GaSn4 (space group Ccce) / DFT-PBEsol / volume of the unit cell (20 atoms) 513.7 Å³
hexagonal SnGe (space group P6_3mc) / SCAN / cell volume 115.1 Å³ / number of atoms in the cell 4
Na3CaBiSe4 (space group P-43m) / DFT-PBEsol / cell volume V (9 atoms) 282.5 Å³
monoclinic Bi2OSeCl2 (space group Cm) / MACE-MPA-0+D3(BJ) (machine-learned potential) / unit cell volume (Z = 2) 296.5 Å³ / volume per atom 24.71 Å³
rhombohedral In2NSe (space group R-3m) / PW91 / cell volume V (hexagonal axes) 229.7 Å³ / number of atoms in the cell 12
orthorhombic Er7Ni2Te2 (space group Imm2) / r²SCAN+rVV10 / unit cell volume 548.2 Å³ / number of atoms in the cell 22 / volume per atom 24.92 Å³
rhombohedral BeGeAs2 (space group R3m) / DFT-PBEsol / unit cell volume (hexagonal axes, Z = 3) 236.7 Å³
trigonal Ga2InN2As (space group P3m1) / DFT-PBEsol / unit cell volume (Z = 1) 97.29 Å³
hexagonal UFeGa (space group P-62m) / DFT-r2SCAN (remark: doubtful) / unit cell volume 153.6 Å³ / number of formula units Z 3
triclinic Ba31CaTi7SiN32 (space group P1) / r²SCANh / unit cell volume 1500 Å³ / number of atoms in the cell 72
triclinic Ti2SnS2SeTe3 (space group P1) / rev-vdW-DF2 / cell volume 235.0 Å³ / number of formula units Z 1
ZrTi2C2 (space group R-3m) / DFT-r2SCAN / volume of the conventional unit cell (hexagonal axes) 201.6 Å³ / number of formula units Z 3